DFT results

Task: estimate the DFT-r2SCAN result for BiSr3O6 [R-3, rhombohedral].
Answer: volume of the unit cell (hexagonal axes, Z = 3) 493.8 Å³

Task: estimate the AM05 result for TiN.
Answer: conventional cell volume 74.43 Å³ and number of atoms in the cell 8

Task: estimate the GFN1-xTB (tight binding) result for Mo2S3Se [P2/m, monoclinic] (remark: doubtful: it relaxed to a cell whose proportions differ from the given one's by over 8%).
Answer: volume of the unit cell (12 atoms) 221.8 Å³

Q: What does r2SCAN+rVV10 give for NpLuSe4 [P21/m, monoclinic]?
A: The unit-cell volume (12 atoms) is 287.4 Å³.

Task: estimate the DFT-HSE06 result for Na2CdO2 [Pna21].
Answer: cell volume V 287.0 Å³ and number of formula units Z 4

Q: What does r2SCAN+rVV10 give for SnGeCl4 [Amm2]?
A: The volume of the conventional unit cell is 406.7 Å³, the number of atoms in the cell is 12 and the volume per atom is 33.89 Å³.

Q: What does DFT-r2SCAN give for Zr3Ni [Cmcm]?
A: The unit cell volume is 318.6 Å³ and the number of formula units Z is 4.

Q: What does r2SCAN+D3(BJ) give for NS2O [P-1, triclinic] (remark: doubtful)?
A: The unit-cell volume is 294.5 Å³ and the number of atoms in the cell is 16.

Task: estimate the DFT (LDA) result for BAs [P63/mmc, hexagonal].
Answer: volume of the conventional unit cell 70.96 Å³, number of formula units Z 2 and volume per atom 17.74 Å³

Task: estimate the r2SCAN+rVV10 result for Pt3PdHgS5 [C2, monoclinic].
Answer: volume of the conventional unit cell 774.4 Å³ and number of atoms in the cell 40

Task: estimate the r2SCAN+U result for LuCuO3 [Pnma].
Answer: unit cell volume 217.2 Å³, number of atoms in the cell 20 and volume per atom 10.86 Å³

Task: estimate the DFT-r2SCAN result for SnSc2P [Cmcm, orthorhombic].
Answer: conventional cell volume (Z = 4) 343.4 Å³ and volume per atom 21.46 Å³